{"compound": "Fr4MnCl6", "space_group": "R-3c", "method": "r2SCAN+U", "unit cell volume (hexagonal axes) [Å³]": 2501, "number of atoms in the cell": 66}
{"compound": "In3GaSn", "space_group": "P21/m", "method": "r2SCAN", "cell volume (Z = 2) [Å³]": 252.9}
{"compound": "FeCoSn", "space_group": "P3m1", "method": "PBEsol", "volume of the unit cell (Z = 2) [Å³]": 80.94, "volume per atom [Å³]": 13.49}
{"compound": "LaPd", "space_group": "Pm3̄m", "method": "PBE", "unit-cell volume (2 atoms) [Å³]": 49.96, "volume per atom [Å³]": 24.98}
{"compound": "double perovskite Ba₂ScNbO₆", "method": "GAM", "unit cell volume (40 atoms) [Å³]": 578.7}
{"compound": "Be₃ZnSe₄", "space_group": "P4̄3m", "method": "PBEsol", "unit cell volume [Å³]": 145.5, "number of atoms in the cell": 8}
{"compound": "digallium pentatelluride (Ga₂Te₅)", "space_group": "I4/m", "method": "PBEsol", "cell volume V [Å³]": 419.1, "number of formula units Z": 2}
{"compound": "Ca₂ZrSnS₆", "space_group": "P2₁/c", "method": "PET-OMAD-S (machine-learned potential)", "unit cell volume [Å³]": 431.7, "number of formula units Z": 2}
{"compound": "Zn3AsBrCl2", "space_group": "Pm", "method": "PET-OMAD-S (machine-learned potential)", "conventional cell volume (Z = 1) [Å³]": 176.3, "volume per atom [Å³]": 25.18}
{"compound": "Nb₅Ga", "space_group": "Cmmm", "method": "PBEsol", "unit cell volume (Z = 2) [Å³]": 204.3}
{"compound": "C1b AuMnSb", "method": "PET-OMat-S (machine-learned potential)", "remark": "not the ground state", "conventional cell volume [Å³]": 270.4, "number of atoms in the cell": 12}
{"compound": "Cd₂Hg₃S₂Te₃", "space_group": "R3m", "method": "PBEsol", "cell volume V (hexagonal axes) [Å³]": 912.8, "number of formula units Z": 3}
{"compound": "Fr₃Na₂F₅", "space_group": "I4/mmm", "method": "r2SCAN", "cell volume [Å³]": 445.6, "number of formula units Z": 2}
{"compound": "Ta₃Nb₃Br₁₆", "space_group": "Cm", "method": "SevenNet-l3i5+D3(BJ) (machine-learned potential)", "unit cell volume [Å³]": 1120, "number of formula units Z": 2}
{"compound": "BiF₄", "space_group": "I4₁/amd", "method": "r2SCAN", "unit-cell volume [Å³]": 285.0, "number of formula units Z": 4}
{"compound": "Cd₄S₂SeTe", "space_group": "I4̄2m", "method": "MACE-MPA-0 (machine-learned potential)", "conventional cell volume [Å³]": 473.1, "number of atoms in the cell": 16}